First-principles data

Y9Al5S21 [R3]; DFT (r2SCAN); energy above hull: 7 meV/atom; cohesive energy: 5.34 eV/atom; density: 3.63 g/cm³